Ti4Zn5 (I4/mmm) | r2SCAN | hull distance: 86 meV per atom | cohesive energy (E_coh): 3.09 eV/atom | density of states at the Fermi level: 0.40 per eV per atom | unrenormalised electronic heat capacity coefficient: 8.46 mJ/(mol K²) | mass density: 6.23 g cm⁻³